Simulation summary

crystal  space group  system  functional  remark  result  experiment
SrHfO3  Cmcm  +1% uniaxial strain along [100]  r2SCAN  -  calculated VBM–CBM gap 3.90 eV  unstrained SrHfO3 (cubic perovskite, Pm-3m): band gap 6.1 eV
Hg1 Mo3  Pm-3n  -  PBEsol  -  average volume per atom 16.1 Å^3/atom  -
Ag2 Al2 Ca1  I4/mmm  -  r2SCAN  -  electric field gradient V<sub>zz</sub> at Ca 1.41 ×10²¹ V/m²; EFG asymmetry (Ca) 0.00; magnitude of the Ca quadrupole coupling constant 1.39 MHz; frequency of the uppermost Ca NQR line 0.298 MHz; electric field gradient V<sub>zz</sub> at Ag -1.89 ×10²¹ V/m²; EFG asymmetry (Ag) 0.00  -
Li3Ba3CaLuHfO9  C2221  -  r2SCAN  -  density ρ 6.39 g/cm3; energy relative to competing phases 28 meV per atom; cohesive energy (E<sub>coh</sub>) 5.75 eV per atom  -
Y3Cu2Al7  R-3m  -  r2SCAN  -  average volume per atom 18.3 Å^3/atom  -
Ag5InSn2  I4/mmm  -  r2SCAN  -  electric field gradient V<sub>zz</sub> at In -0.98 ×10²¹ V/m²; EFG asymmetry (In) 0.00; magnitude of the In quadrupole coupling constant 18.3 MHz; frequency of the uppermost In NQR line 3.05 MHz; electric field gradient V<sub>zz</sub> at Sn -1.54 ×10²¹ V/m²; EFG asymmetry (Sn) 0.94  -
UOs3  Pm-3m  -  r2SCAN  -  plasma frequency ω<sub>p</sub> 7.24 eV; root-mean-square Fermi velocity 6.88 ×10⁵ m/s; resistivity–mean free path product (ρλ) 6.61 ×10⁻¹⁶ Ω m²  -
calcium polonide (CaPo)  Fm-3m  -  r2SCAN+rVV10 shifted to the HSE06 gap  -  refractive index n (λ → ∞) 2.67; electronic dielectric constant 7.13; refractive index at 589 nm 3.01; direct absorption edge (α = 1 μm⁻¹) 2.54 eV; calculated E<sub>onset</sub> − E<sub>g</sub> 0.47 eV; direct absorption edge (α = 10 μm⁻¹) 2.96 eV  -
InGaSn2S5  Cmc21  -  r2SCAN+rVV10  -  density ρ 4.70 g/cm3  -
defect chalcopyrite zinc aluminum telluride  -  point defect F<sub>Te</sub>  HSE06  -  (+1/-1) transition level above the valence band 1.46 eV; (+1/-1) transition level below the conduction band 0.98 eV  -
L12 Cu<sub>3</sub>Al  -  (100) facet  r2SCAN  -  surface energy γ 1.77 J/m2  -
sodium hydrogen phosphoramidate (NaPO<sub>3</sub>NH<sub>3</sub>)  P6<sub>3</sub>  point defect O<sub>N</sub>, in equilibrium with the phases into which the crystal would decompose  r2SCAN with HSE06 band edges  -  E<sub>form</sub> (E<sub>F</sub> at midgap) 1.58 eV  -
Mo2 Ta1 W5  I4/mmm  -  EAM (force field)  -  average volume per atom 16.1 Å^3/atom  -
C<sub>10</sub>H<sub>11</sub>ClO<sub>4</sub>S  P2<sub>1</sub>  -  r2SCAN+rVV10  -  CBM effective mass 3.90 m_e  -
Bi2 La4 S9  Pnma  point defect Sn<sub>Bi</sub>, site 4c at 0.43 0.25 0.44  r2SCAN+rVV10 with HSE06 band edges  -  unpaired-electron count n<sub>unp</sub> at a net charge of +1 0.00; unpaired-electron count n<sub>unp</sub> at a net charge of 0 1; unpaired-electron count n<sub>unp</sub> at a net charge of -1 0.00  -
Bi1 Ni2 S1  Pmma  -  r2SCAN+rVV10  elastically unstable  stiffness coefficient c<sub>11</sub> 118 GPa; stiffness coefficient c<sub>12</sub> 46.2 GPa; stiffness coefficient c<sub>13</sub> 21.1 GPa; stiffness coefficient c<sub>22</sub> 151 GPa; stiffness coefficient c<sub>23</sub> 31.7 GPa; stiffness coefficient c<sub>33</sub> 49.1 GPa  -
Au1 Hf1 In1  F-43m  -  r2SCAN  signs depend on the cell's orientation  Pockels tensor component r<sub>41</sub> (electronic part) 2.40 pm/V  -
In2 Rh2 Sn1  P-3m1  +3% biaxial strain in the (0001) plane  HSEsol  -  lowest zone-center optical phonon frequency (negative if imaginary) 98.06 cm^-1  -
CaFe7O12  Im-3  -  r2SCAN  not the ground state  density of states within about 0.4 eV of the Fermi energy 0.550 states/eV per atom; spin polarization near the Fermi level -52.68 %; largest atomic spin magnetic moment 3.497 Bohr magnetons  -
Cu2 Hf3 Rh1  Cmmm  -  r2SCAN  -  modulus of rigidity (G) 46.6 GPa; Young's modulus of elasticity 127 GPa; Poisson ratio 0.36; density ρ 12.6 g/cm3; bulk modulus under hydrostatic loading 155 GPa; A<sub>U</sub> 0.42  -
Cu1 S3 Sc1 Sr1  Cmcm  -  r2SCAN  -  wavenumber of the most intense infrared band 198 cm^-1; intensity of the strongest infrared line 1045 km/mol; ΣI_IR 2907 km/mol; highest longitudinal-optic (LO) polar mode frequency 345 cm^-1  -
Ir1 K3 O5  Immm  -  r2SCAN  -  density ρ 4.51 g/cm3; energy relative to competing phases 55 meV per atom; cohesive energy (E<sub>coh</sub>) 3.92 eV per atom  -
cubic ScPt(110) on top of cubic SiC<sub>2</sub>N<sub>4</sub>(110)  -  -  r2SCAN+rVV10  -  minimum interfacial distance 2.17 Å; interface dipole barrier -0.814 eV  -
Al3 Co3 Si4  Im-3m  -  r2SCAN  -  bulk elastic modulus 160 GPa  -
Al2 Au1 Hg1 Li1 Mg3 O8  P2/m  -  r2SCAN+rVV10  -  density ρ 6.74 g/cm3; energy relative to competing phases 14 meV per atom; cohesive energy (E<sub>coh</sub>) 5.10 eV per atom  -
Ag1 Ga1 Mg2 Se4  I-42m  hole transport  HSE06 + spin-orbit coupling  -  maximum power factor divided by relaxation time at 300 K 15 ×10¹⁰ W/(m K² s); maximum power factor divided by relaxation time at 600 K 28 ×10¹⁰ W/(m K² s); maximum power factor divided by relaxation time at 900 K 34 ×10¹⁰ W/(m K² s)  -
Au1 Cu1 Pd2 Sn4  P-3m1  -  HSE06  -  average volume per atom 20.3 Å^3/atom  -
ordered Pb<sub>2</sub>SnSe<sub>0.5</sub>S<sub>0.5</sub>Te<sub>2</sub>  Cm  -  r2SCAN  -  Hill shear modulus 17.96 GPa; Hill Young's modulus E<sub>H</sub> 44.72 GPa; isotropic Poisson ratio (VRH) 0.245; polycrystalline longitudinal sound velocity 2.711 km/s; transverse wave speed c<sub>T</sub> in a polycrystalline solid 1.575 km/s; Debye temperature (elastic) 163.4 K  -
Cu3 Pd2 Tb1  P6/mmm  (20-21) facet  r2SCAN  -  surface energy γ 1.55 J/m2  -
junction between Ba<sub>0.5</sub>Ca<sub>0.5</sub>Sn<sub>0.5</sub>Ti<sub>0.5</sub>O<sub>3</sub> and La<sub>x</sub>Y<sub>1−x</sub>ScO<sub>3</sub> (x = 0.5) grown on SrHf<sub>0.25</sub>Ti<sub>0.75</sub>O<sub>3</sub>(001)  -  -  a dielectric-dependent hybrid + spin-orbit coupling  this method failed a lab check: barrier for electrons  conduction band discontinuity ΔE<sub>c</sub> (positive if higher in La<sub>0.5</sub>Y<sub>0.5</sub>ScO<sub>3</sub>) 1.796 eV  -
CuAl3PN5  C2221  (101) surface  r2SCAN  -  surface energy γ 2.30 J/m2  -
O4 Rh1 Ru1  I4<sub>1</sub>md  -  HSE06  -  calculated minimum direct band gap 0.70 eV  -